Computed values

| compound | symmetry | method | remark | result |
|---|---|---|---|---|
| Mg₄AsSe₂I | I4̄ | hybrid DFT (HSE06) | - | unit cell volume (16 atoms) 458.5 Å³ |
| Ge₂SSe | I4₁/amd | WC | - | unit cell volume 324.9 Å³; number of formula units Z 4; volume per atom 20.31 Å³ |
| lithium lanthanum bismuth telluride Li₂LaBiTe₄ | P2/m | r²SCAN+D3(BJ)+SOC | - | cell volume (8 atoms) 241.4 Å³ |
| MgHfAuZn intermetallic | F4̄3m | PET-OMat-S (machine-learned potential) | - | volume of the unit cell 290.0 Å³; number of formula units Z 4; volume per atom 18.13 Å³ |
| BiFeB₂O₆ | R3̄ | PET-OMat-S (machine-learned potential) | not the ground state | volume of the unit cell (hexagonal axes) 334.3 Å³; number of formula units Z 3; volume per atom 11.14 Å³ |
| WNi4 | R-3m | HISS | doubtful: the cell isn't fully relaxed | unit cell volume (hexagonal axes) 194.5 Å³; number of atoms in the cell 15 |
| zirconium niobium carbide Zr₂Nb₄C₃ | P3̄m1 | DFT (PBEsol) | - | unit cell volume 131.5 Å³; number of formula units Z 1; volume per atom 14.61 Å³ |
| manganese thorium oxide MnThO₃ | Pnma | r²SCAN+U | - | cell volume (Z = 4) 264.6 Å³ |
| Ge(TeO3)2 | P21/c | r²SCANh | - | unit cell volume (18 atoms) 274.5 Å³ |
| ordered Ta₀.₅Nb₀.₅RuCu₂ | Pmm2 | DFT (r2SCAN) | - | cell volume 109.2 Å³; number of atoms in the cell 8 |
| barium copper phosphide BaCu₂P₂ | P4/nmm | MACE-MPA-0 (machine-learned potential) | - | unit cell volume 185.9 Å³; number of atoms in the cell 10 |
| AlSiO₂(PO₄) | I222 | DFT (PBE) | - | volume of the conventional unit cell (Z = 4) 701.3 Å³; volume per atom 19.48 Å³ |
| CsHgMoCl6 | P312 | r²SCAN+U+rVV10 | - | unit cell volume 297.0 Å³; number of formula units Z 1 |
| ordered Ta₀.₅Nb₀.₅As₀.₅P₀.₅ | Pmm2 | DFT (PBEsol) | - | unit cell volume (8 atoms) 130.3 Å³; volume per atom 16.29 Å³ |
| Hf3VC3N | R3m | DFT (PBEsol) | - | unit cell volume (hexagonal axes) 267.9 Å³; number of atoms in the cell 24; volume per atom 11.16 Å³ |
| rock-salt TiC | Fm-3m | r²SCAN+rVV10 | - | volume of the unit cell (Z = 4) 80.64 Å³ |
| Y4AuC2Sb | P-6m2 | DFT (r2SCAN) | - | cell volume V (Z = 1) 170.4 Å³ |
| bismuth orthoniobate (BiNbO₄) | Cmc2₁ | DFT (PBEsol) | - | unit-cell volume 329.4 Å³; number of atoms in the cell 24 |
| Sr3GaVO7 | I4mm | PBE+U | - | cell volume 316.3 Å³; number of atoms in the cell 24 |
| Cu2HgSiSSe3 | Cm | PET-OMAD-S (machine-learned potential) | - | conventional cell volume (Z = 2) 338.3 Å³; volume per atom 21.14 Å³ |
| lead metatantalate (PbTa₂O₆) | P4/mmm | r²SCANh | - | unit cell volume (9 atoms) 123.8 Å³ |
| platinum(IV) selenide (PtSe₂) | P3̄m1 | DFT (LDA) | - | cell volume 57.78 Å³; number of formula units Z 1 |
| sodium mercury sulfide Na₂HgS₂ | Ibam | DFT (r2SCAN) | - | unit cell volume (20 atoms) 482.4 Å³ |
| MgPdIn intermetallic | I4mm | r²SCAN+rVV10 | - | cell volume V (6 atoms) 106.7 Å³ |